First-principles data

r2SCAN predicts that a (10-10)-oriented Hf3V2Ge3 surface [P63/mcm] (remark: on (10−10), with the saddle 0.24 eV below the gas) has a NH3 dissociation barrier starting from the gas-phase molecule at the r2SCAN level of 0.00 eV.